Simulation summary

At the DFT (PBEsol) level, Ag4Al2Ga [Pm] shows a volume of the unit cell of 229.5 Å³ and a number of formula units Z of 2.

According to DFT (PBEsol), PbHgSSe [P3m1] has a cell volume V of 110.5 Å³ and a number of formula units Z of 1.

According to DFT (PBEsol), Ti6IrSnO [Pmn21] has a unit-cell volume (Z = 2) of 266.4 Å³.

At the MACE-MPA-0 (machine-learned potential) level, MnCoP [Pnma] shows a volume of the conventional unit cell (12 atoms) of 135.2 Å³ and a volume per atom of 11.27 Å³.